PrZrN2 [R-3m]
functional: r²SCAN
cell volume (hexagonal axes, Z = 3): 172.7 Å³
volume per atom: 14.39 Å³

In$_{4}$Ni$_{2}$Sc$_{3}$H [P$\bar{6}$, #174]
functional: r²SCAN
cell volume V (10 atoms): 174.0 Å³

B2 MnNi [Pm$\bar{3}$m, #221]
functional: HSE
unit cell volume: 25.93 Å³
number of atoms in the cell: 2

In$_{3}$Nb$_{5}$ [Cmmm, #65]
functional: GGA-PBEsol
unit cell volume: 297.6 Å³
number of formula units Z: 2
volume per atom: 18.60 Å³

K2CuTaO4 [P4/mmm]
functional: r²SCAN
unit cell volume: 120.8 Å³
number of formula units Z: 1
volume per atom: 15.10 Å³

Cs3AlO3 [P21/c]
functional: r2SCAN0
volume of the unit cell: 652.7 Å³
number of atoms in the cell: 28

CoCa$_{2}$O$_{2}$Br$_{2}$ [P3m1, #156]
functional: r2SCAN+U+rVV10
volume of the conventional unit cell: 135.1 Å³
number of atoms in the cell: 7
volume per atom: 19.30 Å³

Rb$_{2}$NaZn$_{2}$H$_{5}$C$_{4}$O$_{14}$ [P2$_{1}$/c, #14]
functional: r2SCAN+rVV10
volume of the unit cell (56 atoms): 607.0 Å³
volume per atom: 10.84 Å³

BaPt3Ge2 [P6/mmm]
functional: PET-OMat-S (machine-learned potential)
remark: doubtful: it relaxed to a cell whose proportions differ from the given one's by over 8%
unit-cell volume (Z = 1): 120.2 Å³

TiMo5AlAg [Pmm2]
functional: r²SCAN
unit cell volume: 124.7 Å³
number of atoms in the cell: 8

K2Ni2Mo3O12 [P21/c]
functional: r2SCAN+U
cell volume V: 1172 Å³
number of formula units Z: 4

Bi$_{2}$Mg$_{2}$Ca [P$\bar{3}$m1, #164]
functional: MS2
cell volume V: 149.0 Å³
number of formula units Z: 1
volume per atom: 29.81 Å³

K$_{5}$HCl$_{4}$ [R$\bar{3}$m, #166]
functional: PET-MAD-S 1.6 (machine-learned potential)
unit-cell volume (hexagonal axes): 888.2 Å³
number of formula units Z: 3

Sc$_{3}$AsSe$_{2}$I$_{2}$ [Immm, #71]
functional: HSE06+D3
volume of the unit cell (16 atoms): 417.9 Å³
volume per atom: 26.12 Å³

θ-Al2Cu [I4/mcm]
functional: GGA-PBE
volume of the conventional unit cell: 179.1 Å³
number of atoms in the cell: 12

Ti2MoAl [Fm-3m]
functional: EAM (force field)
volume of the conventional unit cell: 280.1 Å³
number of atoms in the cell: 16

titanium dioxide [C2/m, #12]
functional: r²SCAN
volume of the conventional unit cell (18 atoms): 210.3 Å³
volume per atom: 11.68 Å³

niobium
functional: GGA-PBE
volume of the unit cell: 36.19 Å³
number of atoms in the cell: 2

Cr2F3Cl3 [R3]
functional: rev-vdW-DF2
volume of the conventional unit cell (hexagonal axes, Z = 3): 417.3 Å³

GaAlAgLiS$_{4}$ [I$\bar{4}$, #82]
functional: rSCAN
unit cell volume (16 atoms): 331.3 Å³

AlGa$_{3}$BN$_{5}$ [R3m, #160]
functional: GGA-PBEsol
unit cell volume (hexagonal axes): 303.9 Å³
number of formula units Z: 3

Mn$_{2}$VB$_{4}$ [Immm, #71]
functional: r²SCAN
volume of the unit cell: 114.1 Å³
number of atoms in the cell: 14

lithium metagermanate [Cmc2$_{1}$, #36]
functional: vdW-DF3-opt2
volume of the unit cell: 256.1 Å³
number of atoms in the cell: 24

TlGaSeTe [R3m]
functional: PET-OMAD-S+D3(BJ) (machine-learned potential)
conventional cell volume (hexagonal axes): 334.9 Å³
number of formula units Z: 3